[r2SCAN+rVV10] cubic LaAlO3 (110) (distorted by relaxation)/fcc Rh (110) (remark: an idealized interface; this method failed its lab check): ion-clamped inverse interfacial capacitance Ci⁻¹ = 0.3 m²/F, interface contribution to EOT (frozen ions) = 0.1 angstrom
[r2SCAN+rVV10] triclinic HfZrO4 (001)/bcc Mo (100) (remark: an idealized interface; this method failed its lab check): ion-clamped inverse interfacial capacitance Ci⁻¹ = -1.8 m²/F, interface contribution to EOT (frozen ions) = -0.6 angstrom